rhombohedral ScRhW3O12 (space group R-3), start: HSE06 / GW (G₀W₀@HSE06) / calculated VBM–CBM gap 4.75 eV
MgZrGa2 (space group P4/mmm) / r2SCAN meta-GGA (remark: metallic, and in good metals electrons carry most of the heat) / electronic thermal conductivity from the Wiedemann–Franz law at 300 K 81 W/(m·K) / B/G 1.40 / longitudinal sound velocity 5.52 km s⁻¹ / vt 3.34 km s⁻¹ / mean acoustic wave velocity 3.69 km s⁻¹ / Debye temperature TD 421 K / minimum lattice thermal conductivity κ_min 0.99 W/(m·K)
tetragonal ordered IrIn0.2Al0.8 (space group P4/mmm) / r2SCAN meta-GGA / bulk modulus B0 233 GPa
monoclinic C12H10N4O2 (space group C2/c) / r2SCAN+rVV10 / me* (DOS) 6.6 m₀ / CB effective density of states at 300 K 4.3e+20 per cm³ / E_CB2 − E_CB1 0.04 eV / hole effective mass mp* 8.0 m₀ / mdh* 11 m₀ / valence-band effective DOS at 300 K 9.1e+20 per cm³